HfNb3C4 (Pm-3m) by r²SCAN, for the best-conducting or the mean polarisation (remark: above a zero of ε1 at 2.03 eV that is too damped to count) -> energy of the lowest plasmon for the best-conducting or the mean polarisation 11.50 eV
La3TeS2 (P-3m1) by r²SCAN+rVV10, for the best-conducting or the mean polarisation (remark: above a zero of ε1 at 2.15 eV that is too damped to count) -> energy of the lowest plasmon for the best-conducting or the mean polarisation 11.48 eV
Sr₂Zn₆Si₃ (No. 189) by r²SCAN, for the best-conducting or the mean polarisation (remark: above a zero of ε1 at 0.84 eV that is too damped to count) -> energy of the lowest plasmon for the best-conducting or the mean polarisation 13.10 eV
SmCuAl (No. 189) by r²SCAN, for the best-conducting or the mean polarisation (remark: above a zero of ε1 at 1.19 eV that is too damped to count) -> energy of the lowest plasmon for the best-conducting or the mean polarisation 13.98 eV
Sm8Bi3O9 (I-4m2) by r²SCAN, for the best-conducting or the mean polarisation -> energy of the lowest plasmon for the best-conducting or the mean polarisation 2.08 eV
TaTc (No. 221) by r²SCAN, for the best-conducting or the mean polarisation (remark: above a zero of ε1 at 0.89 eV that is too damped to count) -> energy of the lowest plasmon for the best-conducting or the mean polarisation 15.76 eV
SnSbTe (P4/nmm) by r²SCAN+rVV10, for the best-conducting or the mean polarisation (remark: above a zero of ε1 at 5.44 eV that is too damped to count) -> energy of the lowest plasmon for the best-conducting or the mean polarisation 15.43 eV
Nd₄ZnTe₃ (No. 221) by r²SCAN+rVV10, for the best-conducting or the mean polarisation (remark: above a zero of ε1 at 1.89 eV that is too damped to count) -> energy of the lowest plasmon for the best-conducting or the mean polarisation 14.50 eV
LiTiO₂ (No. 141) by r²SCAN, for the best-conducting or the mean polarisation (remark: above a zero of ε1 at 0.37 eV that is too damped to count) -> energy of the lowest plasmon for the best-conducting or the mean polarisation 2.42 eV
PdCuGe (No. 189) by r²SCAN, for the best-conducting or the mean polarisation (remark: above a zero of ε1 at 2.31 eV that is too damped to count) -> energy of the lowest plasmon for the best-conducting or the mean polarisation 15.99 eV
HgNb₆Te₈ (No. 147) by r²SCAN+rVV10, for the best-conducting or the mean polarisation (remark: above a zero of ε1 at 0.68 eV that is too damped to count) -> energy of the lowest plasmon for the best-conducting or the mean polarisation 18.60 eV
HfNi₂B₂ (No. 139) by r²SCAN, for the best-conducting or the mean polarisation (remark: above a zero of ε1 at 3.04 eV that is too damped to count) -> energy of the lowest plasmon for the best-conducting or the mean polarisation 20.45 eV